We ran r2SCAN + spin-orbit coupling on CB electrons in Bi2AgS3Cl (space group P21/m, no. 11) (remark: The undoped crystal's own electrons and holes change the coefficient by 10 μV/K or more up to 10¹⁹ per cm³ at 900 K, and the second set's often at heavier doping and lower temperature too. Those values hang on the gap, and on giving electrons and holes the same relaxation time. r2SCAN usually makes a gap too narrow. HSE06 gives these bands a gap of 1.16 eV) and found that its (PF/τ)_max (300 K) is 4.7 ×10¹⁰ W/(m K² s), its (PF/τ)_max (600 K) is 12 ×10¹⁰ W/(m K² s) and its (PF/τ)_max (900 K) is 19 ×10¹⁰ W/(m K² s).
We ran HSE06 + spin-orbit coupling on hole carriers in Na2AlO4H4Cl (space group P4/nmm, no. 129) and found that its (PF/τ)_max (300 K) is 10 ×10¹⁰ W/(m K² s), its (PF/τ)_max (600 K) is 15 ×10¹⁰ W/(m K² s) and its (PF/τ)_max (900 K) is 16 ×10¹⁰ W/(m K² s).
We ran r2SCAN + spin-orbit coupling on CB electrons in GaYI (space group P-3m1, no. 164) (remark: The undoped crystal's own electrons and holes change the coefficient by 10 μV/K or more up to 10²⁰ per cm³ at 300 K, up to 10²¹ at 600 K and up to 10²¹ at 900 K, and the second set's often at heavier doping and lower temperature too. Those values hang on the overlap, and on giving electrons and holes the same relaxation time. r2SCAN can close a real gap. HSE06 gives these bands no gap) and found that its (PF/τ)_max (300 K) is 6.5 ×10¹⁰ W/(m K² s), its (PF/τ)_max (600 K) is 16 ×10¹⁰ W/(m K² s) and its (PF/τ)_max (900 K) is 26 ×10¹⁰ W/(m K² s).
We ran r2SCAN + spin-orbit coupling on hole carriers in tetragonal WO3 (space group P4/nmm, no. 129) (remark: The undoped crystal's own electrons and holes change the coefficient by 10 μV/K or more up to 10¹⁸ per cm³ at 600 K and up to 10¹⁹ at 900 K, and the second set's often at heavier doping and lower temperature too. Those values, of which some even have their sign reversed, hang on the gap, and on giving electrons and holes the same relaxation time. r2SCAN usually makes a gap too narrow. HSE06 gives these bands a gap of 1.70 eV) and found that its (PF/τ)_max (300 K) is 15 ×10¹⁰ W/(m K² s), its (PF/τ)_max (600 K) is 30 ×10¹⁰ W/(m K² s) and its (PF/τ)_max (900 K) is 48 ×10¹⁰ W/(m K² s).
We ran HSE06 + spin-orbit coupling on hole carriers in BiAl2As (space group I-42d, no. 122) and found that its peak thermoelectric power factor per relaxation time at 300 K for a thermopower magnitude of 100 μV/K or more is 5.5 ×10¹⁰ W/(m K² s).
We ran r2SCAN + spin-orbit coupling on CB electrons in CdSeO4·H2O (space group P21/c, no. 14) and found that its (PF/τ)_max (300 K) is 2.7 ×10¹⁰ W/(m K² s), its (PF/τ)_max (600 K) is 7.6 ×10¹⁰ W/(m K² s) and its (PF/τ)_max (900 K) is 14 ×10¹⁰ W/(m K² s).
When hole carriers in AgSrP (space group P63/mmc, no. 194) is calculated with HSE06 + spin-orbit coupling, the (PF/τ)_max (300 K) is 5.3 ×10¹⁰ W/(m K² s), the (PF/τ)_max (600 K) is 14 ×10¹⁰ W/(m K² s) and the (PF/τ)_max (900 K) is 26 ×10¹⁰ W/(m K² s).
We ran r2SCAN + spin-orbit coupling on hole carriers in 6H-ZnRbF3 (remark: The holes are so heavy that they may hop rather than move in bands, which the calculation assumes) and found that its (PF/τ)_max (300 K) is 19 ×10¹⁰ W/(m K² s), its (PF/τ)_max (600 K) is 22 ×10¹⁰ W/(m K² s) and its (PF/τ)_max (900 K) is 22 ×10¹⁰ W/(m K² s).
We ran r2SCAN + spin-orbit coupling on electrons in ZnGa2S4 (space group P-42m) and found that its peak thermoelectric power factor per relaxation time at 300 K for a thermopower magnitude of 100 μV/K or more is 1.9 ×10¹⁰ W/(m K² s), its peak thermoelectric power factor per relaxation time at 600 K for a thermopower magnitude of 100 μV/K or more is 12 ×10¹⁰ W/(m K² s) and its peak thermoelectric power factor per relaxation time at 900 K for a thermopower magnitude of 100 μV/K or more is 34 ×10¹⁰ W/(m K² s).
When hole carriers in BiLaCaTe (space group R3m, no. 160) is calculated with r2SCAN + spin-orbit coupling (remark: The undoped crystal's own electrons and holes change the coefficient by 10 μV/K or more up to 10¹⁹ per cm³ at 300 K, up to 10¹⁹ at 600 K and up to 10²⁰ at 900 K, and the second set's often at heavier doping and lower temperature too. Those values, of which some even have their sign reversed, hang on the gap, and on giving electrons and holes the same relaxation time. r2SCAN usually makes a gap too narrow. HSE06 gives these bands a gap of 0.14 eV), the peak thermoelectric power factor per relaxation time at 300 K for a thermopower magnitude of 100 μV/K or more is 3.0 ×10¹⁰ W/(m K² s).
When electrons in Ba3CaGe2 (space group Ibam) is calculated with HSE06 + spin-orbit coupling, the peak thermoelectric power factor per relaxation time at 300 K for a thermopower magnitude of 100 μV/K or more is 2.6 ×10¹⁰ W/(m K² s), the peak thermoelectric power factor per relaxation time at 600 K for a thermopower magnitude of 100 μV/K or more is 6.8 ×10¹⁰ W/(m K² s) and the peak thermoelectric power factor per relaxation time at 900 K for a thermopower magnitude of 100 μV/K or more is 25 ×10¹⁰ W/(m K² s).
When CB electrons in AlGaBaS4 (space group P4/nbm, no. 125) is calculated with HSE06 + spin-orbit coupling, the (PF/τ)_max (300 K) is 2.7 ×10¹⁰ W/(m K² s), the (PF/τ)_max (600 K) is 8.6 ×10¹⁰ W/(m K² s) and the (PF/τ)_max (900 K) is 17 ×10¹⁰ W/(m K² s).
When hole carriers in In2AgAsTe2 (space group I-4m2, no. 119) is calculated with HSE06 + spin-orbit coupling, the peak thermoelectric power factor per relaxation time at 300 K for a thermopower magnitude of 100 μV/K or more is 5.1 ×10¹⁰ W/(m K² s) and the peak thermoelectric power factor per relaxation time at 600 K for a thermopower magnitude of 100 μV/K or more is 19 ×10¹⁰ W/(m K² s).
We ran r2SCAN + spin-orbit coupling on CB electrons in ZnCu2SiSe2S2 (space group Fmm2, no. 42) and found that its peak thermoelectric power factor per relaxation time at 300 K for a thermopower magnitude of 100 μV/K or more is 1.7 ×10¹⁰ W/(m K² s) and its peak thermoelectric power factor per relaxation time at 600 K for a thermopower magnitude of 100 μV/K or more is 7.5 ×10¹⁰ W/(m K² s).
When hole carriers in MoMg3N4 (space group C2/m, no. 12) is calculated with r2SCAN + spin-orbit coupling, the (PF/τ)_max (300 K) is 4.6 ×10¹⁰ W/(m K² s), the (PF/τ)_max (600 K) is 12 ×10¹⁰ W/(m K² s) and the (PF/τ)_max (900 K) is 21 ×10¹⁰ W/(m K² s).
When hole carriers in WSr2N3 (space group P-1, no. 2) is calculated with HSE06 + spin-orbit coupling, the (PF/τ)_max (300 K) is 10 ×10¹⁰ W/(m K² s), the (PF/τ)_max (600 K) is 9.7 ×10¹⁰ W/(m K² s) and the (PF/τ)_max (900 K) is 7.7 ×10¹⁰ W/(m K² s).
We ran HSE06 + spin-orbit coupling on CB electrons in HfInAgS4 (space group Imma, no. 74) and found that its peak thermoelectric power factor per relaxation time at 300 K for a thermopower magnitude of 100 μV/K or more is 2.4 ×10¹⁰ W/(m K² s), its peak thermoelectric power factor per relaxation time at 600 K for a thermopower magnitude of 100 μV/K or more is 6.4 ×10¹⁰ W/(m K² s) and its peak thermoelectric power factor per relaxation time at 900 K for a thermopower magnitude of 100 μV/K or more is 22 ×10¹⁰ W/(m K² s).
We ran HSE06 + spin-orbit coupling on CB electrons in MgBaP2O7 (space group P21/c, no. 14) and found that its (PF/τ)_max (300 K) is 3.0 ×10¹⁰ W/(m K² s), its (PF/τ)_max (600 K) is 8.3 ×10¹⁰ W/(m K² s) and its (PF/τ)_max (900 K) is 15 ×10¹⁰ W/(m K² s).
We ran r2SCAN + spin-orbit coupling on hole carriers in NdRbTe2 (space group R-3m, no. 166) and found that its (PF/τ)_max (300 K) is 3.5 ×10¹⁰ W/(m K² s), its (PF/τ)_max (600 K) is 9.4 ×10¹⁰ W/(m K² s) and its (PF/τ)_max (900 K) is 16 ×10¹⁰ W/(m K² s).
We ran r2SCAN + spin-orbit coupling on hole carriers in Mg7Ba6F26 (space group Immm, no. 71) (remark: The holes are so heavy that they may hop rather than move in bands, which the calculation assumes) and found that its (PF/τ)_max (900 K) is 3.6 ×10¹⁰ W/(m K² s).
We ran HSE06 + spin-orbit coupling on hole carriers in delafossite GaCuO2 (space group R-3m, no. 166) and found that its (PF/τ)_max (300 K) is 51 ×10¹⁰ W/(m K² s), its (PF/τ)_max (600 K) is 87 ×10¹⁰ W/(m K² s) and its (PF/τ)_max (900 K) is 110 ×10¹⁰ W/(m K² s).
When holes in Ba4Bi3SbO12 (space group C2/m) is calculated with HSE06 + spin-orbit coupling, the (PF/τ)_max (300 K) is 23 ×10¹⁰ W/(m K² s), the (PF/τ)_max (600 K) is 49 ×10¹⁰ W/(m K² s) and the (PF/τ)_max (900 K) is 65 ×10¹⁰ W/(m K² s).
When CB electrons in BiZnBa2P (space group P21/m, no. 11) is calculated with HSE06 + spin-orbit coupling, the (PF/τ)_max (300 K) is 17 ×10¹⁰ W/(m K² s), the (PF/τ)_max (600 K) is 37 ×10¹⁰ W/(m K² s) and the (PF/τ)_max (900 K) is 52 ×10¹⁰ W/(m K² s).
When holes in Na3RuH7 (space group P42/mnm) is calculated with r2SCAN + spin-orbit coupling (remark: The holes are so heavy that they may hop rather than move in bands, which the calculation assumes), the (PF/τ)_max (300 K) is 2.8 ×10¹⁰ W/(m K² s), the (PF/τ)_max (600 K) is 3.0 ×10¹⁰ W/(m K² s) and the (PF/τ)_max (900 K) is 2.8 ×10¹⁰ W/(m K² s).